## La2HBr3 (space group C2/m)
r2SCAN+rVV10 shifted to the HSE06 gap results
theoretical energy difference ΔE (absorption onset minus band gap): 0.25 eV
absorption threshold for vertical transitions at α = 10 μm⁻¹: 0.92 eV
optical absorption coefficient for vertical transitions at a wavelength of 589 nm: 28 per μm
theoretical maximum power conversion efficiency of a 0.5 μm thick solar cell from direct absorption: 8.8 %